Q: What does HSE06 give for Hg2WTe2O8 (C2/c)?
A: The electronic permittivity is 3.00, the lowest optical vibration at Γ is 11 cm⁻¹ and the highest vibration at Γ, with the longitudinal shift is 967 cm⁻¹.

Q: What does r2SCAN give for BaPdS2 (Cmcm)?
A: The electronic permittivity is 6.84, the lowest optical vibration at Γ is 49 cm⁻¹ and the highest vibration at Γ, with the longitudinal shift is 337 cm⁻¹.